Sn3As2Te6 (space group P-3) by r²SCAN+rVV10 → ratio of absorption cross-section to particle volume for a small sphere suspended in water at wavelengths of 400 to 700 nm 9.5 μm²/μm³, ratio of absorption cross-section to particle volume for a small sphere suspended in water at wavelengths of 700 to 1350 nm 2.8 μm²/μm³
C26H30N8O6S2 (space group P-1) by r²SCAN+rVV10 → energy above the convex hull 179 meV per atom, cohesive energy Ec 4.85 eV/atom, theoretical density 1.52 g/cc
Mg2CaSe3 (space group Immm) by r²SCAN → elastic stiffness C44 35.0 GPa, elastic stiffness C55 38.6 GPa, elastic stiffness C66 37.8 GPa
SiC3H9Cl (space group P21/m) by r²SCAN+rVV10 → EFG tensor eigenvalue Vzz for Si 9.17 ×10²¹ V/m², EFG asymmetry (Si) 0.01, EFG tensor eigenvalue Vzz for Cl 16.7 ×10²¹ V/m², EFG asymmetry (Cl) 0.01, Cl NQCC (absolute value) 33.0 MHz, highest-frequency Cl NQR line 16.5 MHz
rhombohedral BaBiO3 (space group R-3) by HSE06 → calculated minimum direct band gap 1.82 eV
PtNb4Ta5 (space group P4/mmm) by r²SCAN → V/N 17.7 Å³ per atom
NaN3 (space group R-3m), neutral Na vacancy, 32-atom cell, N-rich by BEEF-vdW (remark: doubtful: it includes the strain energy of another functional's geometry) → defect formation energy 3.49 eV
SrMg14FeO16 (space group Pmmm) by r²SCAN+U shifted to the HSE06 gap → refractive index along the a axis at 589 nm 1.81, refractive index along the b axis at 589 nm 1.79, refractive index nc at 589 nm 1.78
GeVTe3 (space group P-1) by r²SCAN+rVV10 → elastic stiffness C45 0.1 GPa, elastic stiffness C46 -4.7 GPa, elastic stiffness C56 -0.2 GPa
Cmcm YSi(111) on a P212121 BaGeO3(001) substrate by r²SCAN+rVV10 (remark: this method failed a lab check: work of separation) → work per unit area to separate the interface into two free surfaces 0.775 J/m^2
WBiO2 (space group R-3m) by HSE06 → maximum absolute local magnetic moment on W (atomic-sphere integration) 1.47 μ_B
low-temperature libethenite (copper hydroxyphosphate) by r²SCAN → energy offset ΔE to the next same-spin valence band 0.00 eV